Computed values

r2SCAN+rVV10 gives NiCuTe2 (#115) a real permittivity ε′ at 633 nm of -6.0 and an Im(ε) at 633 nm of 5.5. r²SCAN gives BiAlAu5 (#123) a real permittivity ε′ at 633 nm of -19 and an Im(ε) at 633 nm of 14. r²SCAN gives Rh2NiSc4 (#166) a real permittivity ε′ at 633 nm of -5.6 and an Im(ε) at 633 nm of 14. r²SCAN gives Al8La3Ca (#160) a real permittivity ε′ at 633 nm of -4.8 and an Im(ε) at 633 nm of 26. r²SCAN gives Ga3Pd2Y2 (#12) a real permittivity ε′ at 633 nm of -6.5 and an Im(ε) at 633 nm of 16. r²SCAN gives Sc3AsP2 (#62) a real permittivity ε′ at 633 nm of 8.2 and an Im(ε) at 633 nm of 14.